Calculated properties

formula	symmetry	theory	remark	result
Ti3Rh2Sn3	P-62m	r2SCAN	-	principal component of the electric field gradient at the titanium site 4.49 ×10²¹ V/m²; η of the EFG at Ti 0.14; unsigned quadrupole coupling constant (QCC) of Ti 26.8 MHz; highest NQR transition frequency for Ti 5.73 MHz; principal component of the electric field gradient at the rhodium site 1.86 ×10²¹ V/m²; η of the EFG at Rh 0.05
LaGaC	C2/m	r2SCAN	metallic, and in good metals electrons carry most of the heat	ratio of bulk modulus to shear modulus 1.57; longitudinal sound velocity vL 4.87 km/s; transverse sound velocity 2.86 km/s; average acoustic velocity 3.17 km/s; characteristic Debye temperature Θ 345 K; minimum phonon thermal conductivity 0.79 W/m-K